Computed values

When SnAs2O4 (P21/c) is calculated with r²SCAN, the constant-volume heat capacity at 50 K is 37.1 J/(mol K), the constant-volume heat capacity at 100 K is 72.8 J/(mol K), the constant-volume heat capacity at 200 K is 114.8 J/(mol K), the constant-volume heat capacity at 298 K is 137.9 J/(mol K), the constant-volume heat capacity at 600 K is 163.1 J/(mol K) and the constant-volume heat capacity at 1000 K is 170.1 J/(mol K).

When bcc Cr (+6.75% shear strain between [001] and [110]) is calculated with PBEsol+DMFT, the linear specific heat coefficient γ is 1.891 mJ/(mol K²). In experiments on unstrained Cr (bcc, Im-3m), the Sommerfeld coefficient is 1.4 mJ/(mol K²).

When Sr2CuAu4Si3 (P-4m2) is calculated with r²SCAN, the E_hull is 47 meV atom⁻¹, the cohesive energy is 4.02 eV per atom, the total DOS at the Fermi energy is 0.32 per eV per atom, the unrenormalised electronic heat capacity coefficient is 7.6 mJ/(mol K²), the D_calc is 9.30 g/cc and the formation energy per atom including spin-orbit coupling is -0.524 eV per atom.

When Ca3Pd4Ge4 (Immm) is calculated with a learned potential, harmonic, on a structure that the potential relaxed and DFT didn't, the edge ratio ν_high/ν_low of the lowest-lying vibrational band gap predicted by an ML potential (1 for a gapless spectrum) is 1.08, the vibrational zero-point energy calculated with a machine learning force field is 27.9 meV atom⁻¹ and the vibrational entropy at 298 K from a machine-learning potential is 392 J/(mol K).

When Zr2FeSi (Amm2) is calculated with r²SCAN, the E_hull is 136 meV atom⁻¹, the cohesive energy is 5.70 eV per atom, the total DOS at the Fermi energy is 0.56 per eV per atom, the unrenormalised electronic heat capacity coefficient is 5.24 mJ/(mol K²) and the D_calc is 6.22 g/cc.

When MgGeAsP (I212121) is calculated with r²SCAN, the average linear CTE at 300 K is 4.540 10⁻⁶/K, the macroscopic Grüneisen parameter at 300 K is 0.559, the Cp (300 K) is 89.56 J/(mol K) and the S(298.15 K) is 114.00 J/(mol K).

When RuIr2Co (100) (I4/mmm) (3.7 Å film) is calculated with PBEsol+DMFT, the linear specific heat coefficient γ is 33.816 mJ/(mol K²).

We ran PBEsol+DMFT on Co2CuNiP2 (P-4m2) and found that its linear specific heat coefficient γ is 9.624 mJ/(mol K²).

We ran r2SCAN+rVV10 on La6AlSb2 (P-62m) and found that its E_hull is 22 meV atom⁻¹, its cohesive energy is 4.67 eV per atom, its total DOS at the Fermi energy is 0.51 per eV per atom, its unrenormalised electronic heat capacity coefficient is 10.89 mJ/(mol K²), its D_calc is 6.11 g/cc and its formation energy per atom including spin-orbit coupling is -0.818 eV per atom.

When Cu2ZnInSe4 (I-42m) is calculated with r²SCAN, the E_hull is 17 meV atom⁻¹, the cohesive energy is 3.25 eV per atom, the total DOS at the Fermi energy is 0.53 per eV per atom, the unrenormalised electronic heat capacity coefficient is 10.08 mJ/(mol K²) and the D_calc is 5.63 g/cc.

We ran r²SCAN on Cu2HgSiTe2S2 (C2) and found that its entropy of lattice vibrations at 50 K is 52.0 J/(mol K), its entropy of lattice vibrations at 100 K is 122.4 J/(mol K), its entropy of lattice vibrations at 200 K is 227.2 J/(mol K), its entropy of lattice vibrations at 298 K is 298.4 J/(mol K), its entropy of lattice vibrations at 600 K is 432.0 J/(mol K) and its entropy of lattice vibrations at 1000 K is 532.8 J/(mol K).

We ran PBEsol+DMFT at 600 K on Co2TaO6 (P42/mnm) (double counting: following, bands: pbesol, kelvin: 600) and found that its magnetic-ion contribution to the states at the poorer edge of the DMFT gap (0 if there is no gap or a wide band sets it) is 0.00 % and its electronic heat capacity coefficient by DMFT is 36.9 mJ/(mol K²).